Computed values

ZrRuNiSi2 [F222] was studied in r2SCAN, where its unit cell volume (Z = 4) equals 289.1 Å³.